compound, symmetry, method, remark, enthalpy of formation [eV atom⁻¹]
orthorhombic Co2 Mn1 Pd3 Ti3 Zr3, Cmm2, AM05, doubtful: it includes the strain energy of another functional's geometry, -0.5